First-principles data

Within r2SCAN+U, Cu6CoF12 (P-1) is found to have an elastic constant C$_{45}$ of -8.3 GPa, an elastic constant C$_{46}$ of -0.3 GPa and an elastic constant C$_{56}$ of 2.5 GPa. Within DFT-r2SCAN, Zr$_3$Ni$_2$PtZn$_3$ (P-62m) is found to have an elastic constant C$_{11}$ of 226 GPa, an elastic constant C$_{12}$ of 108 GPa, an elastic constant C$_{13}$ of 129 GPa, an elastic constant C$_{33}$ of 163 GPa and an elastic constant C$_{44}$ of 66.0 GPa. Within r2SCAN+rVV10, K$_2$SnAs$_2$S$_6$ (P-3) is found to have an elastic constant C$_{15}$ of 2.4 GPa. Within DFT-r2SCAN, Ti$_8$CN$_2$ (C2/m) is found to have an elastic constant C$_{11}$ of 325 GPa, an elastic constant C$_{12}$ of 89.0 GPa, an elastic constant C$_{13}$ of 101 GPa, an elastic constant C$_{22}$ of 342 GPa, an elastic constant C$_{23}$ of 102 GPa and an elastic constant C$_{33}$ of 260 GPa. Within DFT-r2SCAN, Sc$_6$SbAs$_5$ (C2/m) is found to have an elastic constant C$_{44}$ of 67.8 GPa, an elastic constant C$_{55}$ of 68.0 GPa, an elastic constant C$_{66}$ of 56.0 GPa, an elastic constant C$_{15}$ of -16.9 GPa, an elastic constant C$_{25}$ of 17.4 GPa and an elastic constant C$_{35}$ of 0.2 GPa. Within r2SCAN+rVV10, CuPO$_3$F·2H$_2$O (P2$_1$/c) is found to have an elastic constant C$_{46}$ of -8.6 GPa. C$_{13}$H$_8$Cu$_2$N$_3$O$_4$ (Cc) was studied in r2SCAN+rVV10, where its elastic constant C$_{46}$ equals 12.3 GPa. SrSb$_2$F$_{12}$ (P-1) was studied in r2SCAN+rVV10, where its elastic constant C$_{44}$ equals 22.1 GPa, its elastic constant C$_{55}$ equals 15.8 GPa, its elastic constant C$_{66}$ equals 19.2 GPa, its elastic constant C$_{14}$ equals -5.3 GPa, its elastic constant C$_{15}$ equals 5.3 GPa and its elastic constant C$_{16}$ equals -3.5 GPa. Within DFT-r2SCAN, Y$_2$NiPtSi$_4$ (Amm2) is found to have an elastic constant C$_{44}$ of 74.1 GPa, an elastic constant C$_{55}$ of 76.2 GPa and an elastic constant C$_{66}$ of 65.9 GPa. CoPt$_3$O$_6$ (Cmmm) was studied in r2SCAN+U, where its elastic constant C$_{44}$ equals 36.9 GPa, its elastic constant C$_{55}$ equals 72.4 GPa and its elastic constant C$_{66}$ equals 128 GPa. monoclinic LaTaO4 (P21/c) was studied in DFT-r2SCAN, where its elastic constant C$_{46}$ equals -7.8 GPa. Within DFT-r2SCAN, ScPdIn$_2$ (Cmcm) is found to have an elastic constant C$_{44}$ of 50.1 GPa, an elastic constant C$_{55}$ of 69.5 GPa and an elastic constant C$_{66}$ of 26.8 GPa. Within r2SCAN+rVV10, SrTeSe$_2$ (Pm) is found to have an elastic constant C$_{11}$ of 47.4 GPa, an elastic constant C$_{12}$ of 15.8 GPa, an elastic constant C$_{13}$ of 16.9 GPa, an elastic constant C$_{22}$ of 84.0 GPa, an elastic constant C$_{23}$ of 30.3 GPa and an elastic constant C$_{33}$ of 57.1 GPa. Within DFT-r2SCAN, La4PdS7 (C2/m) is found to have an elastic constant C$_{11}$ of 101 GPa, an elastic constant C$_{12}$ of 39.1 GPa, an elastic constant C$_{13}$ of 40.7 GPa, an elastic constant C$_{22}$ of 136 GPa, an elastic constant C$_{23}$ of 67.3 GPa and an elastic constant C$_{33}$ of 92.7 GPa. C20H22B2N2O14 (P-1) was studied in r2SCAN+rVV10, where its elastic constant C$_{45}$ equals 0.5 GPa, its elastic constant C$_{46}$ equals 0.2 GPa and its elastic constant C$_{56}$ equals -2.6 GPa. SrNi$_2$S$_4$ (P2$_1$/m) was studied in DFT-r2SCAN, where its elastic constant C$_{11}$ equals 103 GPa, its elastic constant C$_{12}$ equals 44.7 GPa, its elastic constant C$_{13}$ equals 47.7 GPa, its elastic constant C$_{22}$ equals 129 GPa, its elastic constant C$_{23}$ equals 33.8 GPa and its elastic constant C$_{33}$ equals 73.3 GPa.